crystal	symmetry	method	shear modulus [GPa]	Young's modulus [GPa]	Poisson ratio	density [g/cm³]	hydrostatic bulk modulus [GPa]	universal anisotropy index
Mg4Ag3In	P4/mmm	DFT (r2SCAN)	25.5	67.6	0.32	5.84	63.5	5.7